| Formula | Space group | Method | Remark | Result | experiment |
|---|---|---|---|---|---|
| YbPdF6 | R-3 | r2SCAN | - | E_hull 84 meV atom⁻¹; cohesion energy 4.14 eV atom⁻¹; calculated density 5.53 g cm⁻³; formation enthalpy with spin-orbit coupling -2.736 eV atom⁻¹ | - |
| TlLa2FeO6 | P21/c | r2SCAN+U | - | E_hull 50 meV atom⁻¹; calculated density 7.66 g cm⁻³; formation enthalpy with spin-orbit coupling -2.544 eV atom⁻¹ | - |
| La2ThS5 | Pnma | r2SCAN | - | E_hull 0.0 meV atom⁻¹; cohesion energy 6.05 eV atom⁻¹; calculated density 5.70 g cm⁻³; formation enthalpy with spin-orbit coupling -2.481 eV atom⁻¹ | - |
| Ba3CeNp2O9 | P-3m1 | r2SCAN+U | - | E_hull 45 meV atom⁻¹; calculated density 7.38 g cm⁻³ | - |
| K2HoScTe4 | P2/m | r2SCAN+rVV10 | 4f levels left out | E_hull 6 meV atom⁻¹; calculated density 4.98 g cm⁻³; formation enthalpy with spin-orbit coupling -1.547 eV atom⁻¹ | - |
| ZnAlF5·2H2O | Imma | r2SCAN | - | E_hull 0.0 meV atom⁻¹; cohesion energy 4.17 eV atom⁻¹; calculated density 3.08 g cm⁻³ | - |
| RbNi(CN)2Br | I4/mmm | r2SCAN | - | E_hull 178 meV atom⁻¹; cohesion energy 4.90 eV atom⁻¹; calculated density 3.19 g cm⁻³ | - |
| RbCu(CO3)2 | R-3 | r2SCAN | - | E_hull 16 meV atom⁻¹; cohesion energy 5.05 eV atom⁻¹; calculated density 3.50 g cm⁻³ | - |
| C4H10CoKN2O7 | P2/c | r2SCAN+U+rVV10 | - | E_hull 80 meV atom⁻¹; calculated density 2.06 g cm⁻³ | - |
| Ge4Se9 | Pca21 | r2SCAN+rVV10 | - | E_hull 6 meV atom⁻¹; cohesion energy 3.39 eV atom⁻¹; calculated density 4.38 g cm⁻³ | - |
| Tl3Np3GeS8 | R-3m | r2SCAN+rVV10 | - | E_hull 97 meV atom⁻¹; cohesion energy 4.60 eV atom⁻¹; calculated density 6.67 g cm⁻³ | - |
| Rb2In2Sb2O | C2/m | r2SCAN+rVV10 | - | E_hull 26 meV atom⁻¹; cohesion energy 3.05 eV atom⁻¹; calculated density 5.12 g cm⁻³; formation enthalpy with spin-orbit coupling -0.848 eV atom⁻¹ | - |
| Sr3InAs3 | Pnma | r2SCAN+rVV10 | - | E_hull 0.0 meV atom⁻¹; cohesion energy 3.74 eV atom⁻¹; calculated density 4.89 g cm⁻³ | - |
| K4Ag2AsP | Amm2 | r2SCAN+rVV10 | - | E_hull 1 meV atom⁻¹; cohesion energy 2.54 eV atom⁻¹; calculated density 3.52 g cm⁻³ | - |
| K2SiCl6 | Fm-3m | r2SCAN+rVV10 | - | E_hull 24 meV atom⁻¹; cohesion energy 3.44 eV atom⁻¹; calculated density 2.44 g cm⁻³ | - |
| Na3NpBr6 | P21/c | r2SCAN+U | - | E_hull 33 meV atom⁻¹; calculated density 4.22 g cm⁻³ | - |
| LiSrLaF6 | P3 | r2SCAN | - | E_hull 45 meV atom⁻¹; cohesion energy 5.47 eV atom⁻¹; calculated density 4.89 g cm⁻³ | - |
| FePSe | P21/c | r2SCAN | - | E_hull 3 meV atom⁻¹; cohesion energy 3.91 eV atom⁻¹; calculated density 6.31 g cm⁻³ | density = 6.2 g/cm³ (arsenopyrite type, 298 K, X-ray density) |
| SrCu(SO4)2 | P-1 | r2SCAN+U | - | E_hull 38 meV atom⁻¹; calculated density 4.03 g cm⁻³ | - |
| CsMg4SbP2 | P4/mmm | r2SCAN+rVV10 | - | E_hull 77 meV atom⁻¹; cohesion energy 2.96 eV atom⁻¹; calculated density 3.15 g cm⁻³; formation enthalpy with spin-orbit coupling -0.714 eV atom⁻¹ | - |
| fcc strontium | - | r2SCAN | - | E_hull 0.0 meV atom⁻¹; cohesion energy 1.80 eV atom⁻¹; calculated density 2.54 g cm⁻³ | cohesive energy = 39.1 kcal/mol (298 K), density = 2.6 g/cm³ (α, 300 K) |
| PdSnF6 | R-3 | r2SCAN | - | E_hull 0.0 meV atom⁻¹; cohesion energy 3.81 eV atom⁻¹; calculated density 4.99 g cm⁻³; formation enthalpy with spin-orbit coupling -2.224 eV atom⁻¹ | - |
| MgNb2Rh3Bi3 | Cc | r2SCAN | - | E_hull 0.0 meV atom⁻¹; cohesion energy 4.59 eV atom⁻¹; calculated density 10.12 g cm⁻³; formation enthalpy with spin-orbit coupling -0.349 eV atom⁻¹ | - |
| MgMn2F6 | R-3 | r2SCAN+U | - | E_hull 99 meV atom⁻¹; calculated density 3.05 g cm⁻³ | - |
| Rb2CeBr6 | P21/c | r2SCAN+rVV10 | - | E_hull 0.0 meV atom⁻¹; cohesion energy 3.58 eV atom⁻¹; calculated density 4.09 g cm⁻³ | - |
| Cs2K2BeP2 | R-3m | r2SCAN+rVV10 | - | E_hull 11 meV atom⁻¹; cohesion energy 2.57 eV atom⁻¹; calculated density 2.74 g cm⁻³ | - |
| Na4La3BiS8 | R-3m | r2SCAN+rVV10 | - | E_hull 1 meV atom⁻¹; cohesion energy 4.60 eV atom⁻¹; calculated density 4.09 g cm⁻³; formation enthalpy with spin-orbit coupling -1.799 eV atom⁻¹ | - |
| Tl2TcCl4F2 | C2/m | r2SCAN+rVV10 | - | E_hull 30 meV atom⁻¹; cohesion energy 3.62 eV atom⁻¹; calculated density 5.63 g cm⁻³; formation enthalpy with spin-orbit coupling -1.534 eV atom⁻¹ | - |
| Bi(SO4)(OH) | P21/c | r2SCAN | - | E_hull 0.0 meV atom⁻¹; cohesion energy 4.13 eV atom⁻¹; calculated density 5.74 g cm⁻³; formation enthalpy with spin-orbit coupling -1.341 eV atom⁻¹ | - |
| BaTb2NiO5 | Immm | r2SCAN+U | 4f levels left out | E_hull 3 meV atom⁻¹; calculated density 7.93 g cm⁻³; total moment (4f moments not included) 0.00 μB per formula unit | - |
| Ba(AsF6)F | P-1 | r2SCAN | - | E_hull 0.0 meV atom⁻¹; cohesion energy 4.24 eV atom⁻¹; calculated density 4.54 g cm⁻³ | - |
| AgHBr | Fmmm | r2SCAN+rVV10 | - | E_hull 59 meV atom⁻¹; cohesion energy 2.56 eV atom⁻¹; calculated density 4.85 g cm⁻³ | - |